Calculated properties

Calculations on CaTi$_{5}$O$_{11}$ (No. 62) with r²SCAN yield a frequency of the most intense Raman mode of 520 cm^-1, a percent area of the most intense Raman band of 18, a scattering efficiency per unit path length and solid angle of the strongest Raman peak of 1300 ×10⁻⁹ per cm per sr, a Raman scattering efficiency dS/dΩ summed over all modes of 7300 ×10⁻⁹ per cm per sr and an orientationally averaged clamped-ion permittivity of 5.25.

Calculations on La$_{4}$N$_{2}$Se$_{2}$S (No. 12) with r²SCAN yield a frequency of the most intense Raman mode of 565 cm^-1, a percent area of the most intense Raman band of 24, a scattering efficiency per unit path length and solid angle of the strongest Raman peak of 700 ×10⁻⁹ per cm per sr, a Raman scattering efficiency dS/dΩ summed over all modes of 2900 ×10⁻⁹ per cm per sr and an orientationally averaged clamped-ion permittivity of 6.80.

With r²SCAN, we obtain for Ba$_{4}$Nb$_{2}$TeO$_{12}$ (No. 160) a frequency of the most intense Raman mode of 213 cm^-1, a percent area of the most intense Raman band of 14, a scattering efficiency per unit path length and solid angle of the strongest Raman peak of 220 ×10⁻⁹ per cm per sr, a Raman scattering efficiency dS/dΩ summed over all modes of 1600 ×10⁻⁹ per cm per sr and an orientationally averaged clamped-ion permittivity of 4.33.

With r²SCAN, we obtain for SiC (No. 156) a frequency of the most intense Raman mode of 800 cm^-1, a percent area of the most intense Raman band of 32, a scattering efficiency per unit path length and solid angle of the strongest Raman peak of 44 ×10⁻⁹ per cm per sr, a Raman scattering efficiency dS/dΩ summed over all modes of 140 ×10⁻⁹ per cm per sr and an orientationally averaged clamped-ion permittivity of 6.58. In experiments on SiC (3C, F-43m), the electronic permittivity is 6.52 (300 K).

Calculations on Ba$_{4}$InSbO$_{8}$ (No. 65) with r²SCAN yield a frequency of the most intense Raman mode of 528 cm^-1, a percent area of the most intense Raman band of 43, a scattering efficiency per unit path length and solid angle of the strongest Raman peak of 140 ×10⁻⁹ per cm per sr, a Raman scattering efficiency dS/dΩ summed over all modes of 330 ×10⁻⁹ per cm per sr and an orientationally averaged clamped-ion permittivity of 3.97.

Calculations on mullite-type Al$_{5}$O$_{6}$(BO$_{3}$) with r²SCAN yield a frequency of the most intense Raman mode of 1020 cm^-1, a percent area of the most intense Raman band of 12, a scattering efficiency per unit path length and solid angle of the strongest Raman peak of 1.9 ×10⁻⁹ per cm per sr, a Raman scattering efficiency dS/dΩ summed over all modes of 16 ×10⁻⁹ per cm per sr and an orientationally averaged clamped-ion permittivity of 2.58.

Calculations on Sr2DySbO6 (P21/c) with r²SCAN yield a frequency of the most intense Raman mode of 747 cm^-1, a percent area of the most intense Raman band of 42, a scattering efficiency per unit path length and solid angle of the strongest Raman peak of 110 ×10⁻⁹ per cm per sr, a Raman scattering efficiency dS/dΩ summed over all modes of 260 ×10⁻⁹ per cm per sr and an orientationally averaged clamped-ion permittivity of 3.72.

Calculations on Heusler Co$_{2}$ZrAl with r²SCAN yield a frequency of the most intense Raman mode of 209 cm^-1.

With r²SCAN, we obtain for BiZn$_{2}$ScO$_{6}$ (No. 146) a frequency of the most intense Raman mode of 642 cm^-1, a percent area of the most intense Raman band of 52, a scattering efficiency per unit path length and solid angle of the strongest Raman peak of 1700 ×10⁻⁹ per cm per sr, a Raman scattering efficiency dS/dΩ summed over all modes of 3200 ×10⁻⁹ per cm per sr and an orientationally averaged clamped-ion permittivity of 5.04.

Calculations on BaAl4O7 (Pmn21) with r²SCAN yield a frequency of the most intense Raman mode of 609 cm^-1, a percent area of the most intense Raman band of 14, a scattering efficiency per unit path length and solid angle of the strongest Raman peak of 14 ×10⁻⁹ per cm per sr, a Raman scattering efficiency dS/dΩ summed over all modes of 94 ×10⁻⁹ per cm per sr and an orientationally averaged clamped-ion permittivity of 2.79.

Calculations on CsBe$_{2}$(BO$_{3}$)F$_{2}$ (No. 155) with r²SCAN yield a frequency of the most intense Raman mode of 984 cm^-1, a percent area of the most intense Raman band of 25, a scattering efficiency per unit path length and solid angle of the strongest Raman peak of 4.8 ×10⁻⁹ per cm per sr, a Raman scattering efficiency dS/dΩ summed over all modes of 20 ×10⁻⁹ per cm per sr and an orientationally averaged clamped-ion permittivity of 2.24.

With r²SCAN, we obtain for barite-type BaSeO$_{4}$ a frequency of the most intense Raman mode of 845 cm^-1, a percent area of the most intense Raman band of 42, a scattering efficiency per unit path length and solid angle of the strongest Raman peak of 200 ×10⁻⁹ per cm per sr, a Raman scattering efficiency dS/dΩ summed over all modes of 460 ×10⁻⁹ per cm per sr and an orientationally averaged clamped-ion permittivity of 2.93.

With r²SCAN, we obtain for Cu$_{2}$InGaO$_{4}$ (No. 164) a frequency of the most intense Raman mode of 693 cm^-1, a percent area of the most intense Raman band of 40, a scattering efficiency per unit path length and solid angle of the strongest Raman peak of 33 ×10⁻⁹ per cm per sr, a Raman scattering efficiency dS/dΩ summed over all modes of 84 ×10⁻⁹ per cm per sr and an orientationally averaged clamped-ion permittivity of 5.23.

Calculations on stibioclaudetite (SbAsO$_{3}$) with r2SCAN+rVV10 and r2SCAN yield a frequency of the most intense Raman mode of 416 cm^-1, a percent area of the most intense Raman band of 44, a scattering efficiency per unit path length and solid angle of the strongest Raman peak of 890 ×10⁻⁹ per cm per sr, a Raman scattering efficiency dS/dΩ summed over all modes of 2000 ×10⁻⁹ per cm per sr and an orientationally averaged clamped-ion permittivity of 4.30.

With r²SCAN, we obtain for Cd$_{2}$SnGeP$_{4}$ (No. 82) a frequency of the most intense Raman mode of 302 cm^-1, a percent area of the most intense Raman band of 52, a scattering efficiency per unit path length and solid angle of the strongest Raman peak of 4700 ×10⁻⁹ per cm per sr, a Raman scattering efficiency dS/dΩ summed over all modes of 9100 ×10⁻⁹ per cm per sr and an orientationally averaged clamped-ion permittivity of 10.78.